* CaZnAgSi2 [I-4m2]: GGA-PBEsol unit cell volume (Z = 2) 179.3 Å³, volume per atom 17.93 Å³
* tetragonal PbTiO3 [P4mm]: HSE unit cell volume 67.95 Å³, number of formula units Z 1
* CoZrRuO6 [P2/m]: r²SCAN+U volume of the unit cell (18 atoms) 193.9 Å³
* V2MoPt [P4/mmm]: r²SCAN conventional cell volume (4 atoms) 57.84 Å³
* Ti3Si [Fm-3m]: SevenNet-l3i5 (machine-learned potential) cell volume (Z = 4) 248.4 Å³
* Mg2Zn3Se5 [R3m]: GGA-PBEsol unit cell volume (hexagonal axes) 713.9 Å³, number of formula units Z 3
* Cs6PdH2 [P-3m1]: r²SCAN+rVV10 unit-cell volume 593.1 Å³, number of formula units Z 1
* Ti2Ni7 [C2/m]: SevenNet-l3i5 (machine-learned potential) unit cell volume 211.5 Å³, number of formula units Z 2, volume per atom 11.75 Å³
* L12 TiAl3 [Pm-3m]: EAM (force field) conventional cell volume 66.45 Å³, number of formula units Z 1, volume per atom 16.61 Å³
* V4W [I4/m]: PET-OMat-S (machine-learned potential) unit cell volume 139.8 Å³, number of atoms in the cell 10
* Al2UO6 [P-31m]: r²SCAN cell volume V (9 atoms) 93.69 Å³
* FeSi3 [Cmmm]: r²SCAN unit cell volume (Z = 2) 106.4 Å³
* Fe3Co [P4/nmm]: GGA-PBEsol unit cell volume 88.25 Å³, number of atoms in the cell 8, volume per atom 11.03 Å³
* gamma-InSe [R3m]: r²SCAN+rVV10 unit cell volume (hexagonal axes, Z = 6) 353.2 Å³
* MnZn [Pm-3m]: GGA-PBE (remark: not the ground state) cell volume V 26.83 Å³, number of formula units Z 1
* BN [P63/mmc]: LDA cell volume V 34.53 Å³, number of formula units Z 2
* Sn2Te5 [C2/m]: HSEsol cell volume V (14 atoms) 476.0 Å³
* BaCaCuGa [R3m]: SOGGA11 unit-cell volume (hexagonal axes) 456.2 Å³, number of atoms in the cell 12, volume per atom 38.01 Å³
* InAl2N3 [Cmc21]: GGA-PBEsol volume of the unit cell 287.5 Å³, number of formula units Z 4, volume per atom 11.98 Å³
* BaTlP [P63/mmc]: r²SCAN+rVV10 unit cell volume 178.6 Å³, number of formula units Z 2
* Zn5S4Se [Imm2]: PET-MAD-S 1.6 (machine-learned potential) cell volume V 403.6 Å³, number of formula units Z 2
* MgHg3Zn2S2Se4 [P1]: GGA-PBEsol unit cell volume 297.6 Å³, number of atoms in the cell 12, volume per atom 24.80 Å³
* spinel MnO2: r²SCAN+U conventional cell volume 525.6 Å³, number of atoms in the cell 48
* VRe2B [Cmcm]: r²SCAN volume of the unit cell 192.3 Å³, number of atoms in the cell 16, volume per atom 12.02 Å³
* Br [I41/amd]: r²SCAN+D3 unit cell volume 228.2 Å³, number of atoms in the cell 8, volume per atom 28.52 Å³
* Nb3TiN3 [Immm]: r²SCAN+rVV10 cell volume V (14 atoms) 161.6 Å³
* PbGeO2 [P4/nmm]: rVV10 conventional cell volume 143.2 Å³, number of atoms in the cell 8
* Zr5CdIn3 [P63/mcm]: r²SCAN unit-cell volume (18 atoms) 399.4 Å³, volume per atom 22.19 Å³
* LaCuN3 [R-3m]: AM05 cell volume (hexagonal axes) 174.3 Å³, number of formula units Z 3
* Ti3Cu2NiGaAl2 [Amm2]: HSE12s unit cell volume 255.2 Å³, number of atoms in the cell 18
* Mo2ZrCN2 [I4/mmm]: r²SCAN+SOC cell volume V 131.6 Å³, number of atoms in the cell 12
* Nb2V2C3N [R-3m]: PET-MAD-S 1.6 (machine-learned potential) unit-cell volume (hexagonal axes) 242.2 Å³, number of formula units Z 3